Formula & Symmetry & Functional & Remark & Magnetic moment [μB/formula unit] \\
\hline
PbFe3Mn4O12 & R-3 & DFT-r2SCAN & - & 0.00 \\
Mn2Fe3AlB4 & Pmmm & DFT-r2SCAN & - & 9.19 \\
TiCoRhSi & F-43m & DFT-r2SCAN & - & 2.0 \\
TiTaCo2Ni4 & Pmm2 & BEEF-vdW & another spin order may be lower & 1.77 \\
HgZnSeS & R3m & DFT-r2SCAN & - & 0.00 \\
RuGaF6 & R-3 & PBEsol+SOC & - & 0.63 \\
GeSi7C8 & P-4m2 & DFT-r2SCAN & - & 0.00 \\
K2Na3La3O7 & R3m & DFT-r2SCAN & - & 0.00 \\
Hf3Ti2Al3 & R-3m & DFT-r2SCAN & - & 0.00 \\
Ba6In2O & P21/c & DFT-r2SCAN & the magnetic order is undecided & 0.7 \\
ε-Fe2N & P-31m & DFT-r2SCAN & the magnetic order is undecided & 1.9 \\
NaAg2CoF6 & Fm-3m & r2SCAN+U & - & 0.00 \\